Simulation summary

Crystal & Symmetry & experiment & Theory & Result \\
\hline
MnOs$_2$O$_6$ & R3, #146 & - & r2SCAN+U & net magnetic moment μ 0.6 μ_B/atom \\
Gd3O4I & R-3m & - & BEEF-vdW & formation enthalpy -3.1 eV atom⁻¹ \\
defect chalcopyrite HgAl$_2$Se$_4$ & I$\bar{4}$, #82 & - & PET-MAD-S 1.6 (machine-learned potential) & elastic stiffness coefficient c$_{44}$ 31.70 GPa; isotropic Poisson ratio (VRH) 0.259; polycrystalline P-wave velocity 3.585 km s⁻¹; polycrystalline shear wave velocity 2.046 km s⁻¹; θ$_D$ from the mean sound velocity 228.1 K \\
NpAsS & P4/nmm, #129 & - & r2SCAN & density ρ 8.87 g/cm^3; cohesive energy 5.00 eV atom⁻¹ \\
Al$_4$SbP$_3$ & P$\bar{4}$3m, #215 & - & PBEsol & polycrystalline P-wave velocity 6.586 km s⁻¹; polycrystalline shear wave velocity 3.665 km s⁻¹; θ$_D$ from the mean sound velocity 430.7 K \\
CsAuSi & Immm & - & r2SCAN & V/N 35 Å³/atom \\
Rh3O5F & Pmn21 & - & PBE & formation enthalpy -0.9 eV atom⁻¹ \\
D019 Ni3Zr & P63/mmc & - & PET-OMat-S (machine-learned potential) & formation enthalpy -0.5 eV atom⁻¹ \\
Cs$_2$Pt (caesium platinide) & P6$_3$/mmc, #194 & - & r2SCAN & density ρ 6.71 g/cm^3; decomposition energy ΔE$_d$ (compound minus competing phases) 66 meV/atom; cohesive energy 2.43 eV atom⁻¹ \\
RbNaPdH$_2$ & P4/nmm, #129 & - & evGW0 & calculated band gap 1.3 eV \\
Sr$_2$SeS & Fd$\bar{3}$m, #227 & - & r2SCAN+rVV10 & formation enthalpy -2.4 eV atom⁻¹ \\
Fe$_3$Rh & Pm$\bar{3}$m, #221 & Fe0.75Rh0.25 (alloy): saturation moment per atom 2.39 μB (0 K) & r2SCAN & largest atom-resolved magnetic moment 3.14 μB; μ$_{0M}$ 2.23 T; absolute value of the spin polarization at E$_F$ 39 %; FM stabilisation energy against the most favourable competing order 101 meV per magnetic atom \\
cubic perovskite KOsO$_3$ & - & - & r2SCAN linear response & energy width of the spin-wave dispersion from a linear-response (LR) calculation 291 meV; Curie-Weiss temperature from linear response -635 K; magnon velocity from linear response 89.6 km s⁻¹ \\
LuCuSn & P6$_3$/mmc, #194 & - & r2SCAN & calculated band gap 0.0 eV \\
NaYSnF6 & P3 & - & r2SCAN & formation enthalpy -3.4 eV atom⁻¹ \\
La3AgSiS7 & P63 & - & r2SCAN & density ρ 4.65 g/cm^3; decomposition energy ΔE$_d$ (compound minus competing phases) -32 meV/atom; cohesive energy 5.20 eV atom⁻¹ \\